Computed values

When trigonal RaSr₂Sb₂ in P-3m1, No. 164 is calculated with r²SCAN+rVV10, the electron effective mass m* is 0.64 m_0.
We ran DFT-r2SCAN on L10 TiGa in P4/mmm, No. 123 and found that its average imaginary part of the interband relative permittivity (800–2500 nm) is 20.
When interstitial H in CaGa2Se4 in Fddd is calculated with r²SCAN with HSE06 band edges, the transition level (+/-) above E_v is 1.82 eV and the transition level (+/-) below E_c is 1.21 eV.
When NiRh3Ga2 in P-3m1 is calculated with DFT-r2SCAN, the modulus of rigidity (G) is 94.3 GPa, the elastic modulus is 247 GPa, the Poisson's ratio ν is 0.31, the mass density is 10.7 g/cm3, the B is 218 GPa and the A^U is 0.44.
When monoclinic CdCoCl₄ in C2/m, No. 12 is calculated with r²SCAN+U+rVV10, the main component V_zz of the EFG tensor at Cd is 2.96 ×10²¹ V/m², the asymmetry parameter of the electric field gradient at Cd is 0.80, the main component V_zz of the EFG tensor at Co is 8.69 ×10²¹ V/m², the asymmetry parameter of the electric field gradient at Co is 0.10, the Co quadrupolar coupling constant C_Q (absolute value) is 88.3 MHz and the maximum cobalt nuclear quadrupole resonance (NQR) frequency is 18.9 MHz.
We ran DFT-r2SCAN on rhombohedral K₂Pb(SeO₃)₂ in R-3m, No. 166 and found that its in-plane electron effective mass m*_ab is 0.41 m_0 and its electron effective mass along the c axis is 0.77 m_0.
We ran r²SCAN+rVV10 on monoclinic sodium tetraamidogallate (NaGa(NH₂)₄) in P2₁/c, No. 14 and found that its ΔE_hull is 1 meV atom⁻¹, its E_coh is 3.44 eV/atom and its mass density is 1.95 g/cm3.
When tetragonal LiAg₂VSe₄ in I-42m, No. 121 is calculated with r²SCAN+rVV10, the ΔE_hull is 73 meV atom⁻¹, the E_coh is 3.53 eV/atom and the mass density is 5.00 g/cm3.